{"formula": "ReF4", "sg": "Fdd2", "xc": "r²SCAN", "cell volume (Z = 8) [Å³]": 540.4, "volume per atom [Å³]": 13.51}
{"formula": "Al6Ag2CuCo6", "sg": "Fmmm", "xc": "GGA-PBEsol", "cell volume (Z = 4) [Å³]": 759.9}
{"formula": "PtZrHfS6", "sg": "Cm", "xc": "rVV10", "cell volume (Z = 2) [Å³]": 391.1}
{"formula": "CdZn5MgSe7", "sg": "Cm", "xc": "GGA-PBEsol", "cell volume (28 atoms) [Å³]": 661.2}
{"formula": "GaCu2Ge", "sg": "P21/m", "xc": "r²SCAN", "cell volume [Å³]": 1243, "number of formula units Z": 20, "volume per atom [Å³]": 15.54}
{"formula": "Rb2CuVS4", "sg": "Fddd", "xc": "r²SCAN", "cell volume (64 atoms) [Å³]": 1721}
{"formula": "Ga2CuDy2O7", "sg": "Pnnm", "xc": "r²SCAN", "cell volume (Z = 4) [Å³]": 589.0, "volume per atom [Å³]": 12.27}
{"formula": "Pt8Ga", "sg": "I4/mmm", "xc": "r²SCAN", "cell volume [Å³]": 272.2, "number of formula units Z": 2}
{"formula": "InCoMn2", "sg": "F-43m", "xc": "GGA-PBEsol", "remark": "doubtful", "cell volume (16 atoms) [Å³]": 212.5}
{"formula": "LaAuSi", "sg": "I41md", "xc": "GGA-PBE", "cell volume (Z = 4) [Å³]": 282.4, "volume per atom [Å³]": 23.53}
{"formula": "ZnPd2Ir", "sg": "I4/mmm", "xc": "LAK", "cell volume (Z = 2) [Å³]": 122.2, "volume per atom [Å³]": 15.27}
{"formula": "La2GdO3", "sg": "P-3m1", "xc": "r²SCAN", "cell volume (6 atoms) [Å³]": 97.26}
{"formula": "MgCr2O4", "sg": "I41/amd", "xc": "PET-OMat-S (machine-learned potential)", "remark": "doubtful", "cell volume (28 atoms) [Å³]": 305.6}
{"formula": "InGaYLa", "sg": "F-43m", "xc": "PBEsol+SOC", "cell volume [Å³]": 411.2, "number of formula units Z": 4}
{"formula": "TiVSiGe3", "sg": "C2", "xc": "PET-OMAD-S (machine-learned potential)", "cell volume (12 atoms) [Å³]": 173.0}
{"formula": "In4Tl4ICl3Br4", "sg": "I4mm", "xc": "MACE-MPA-0 (machine-learned potential)", "cell volume [Å³]": 1094, "number of formula units Z": 2}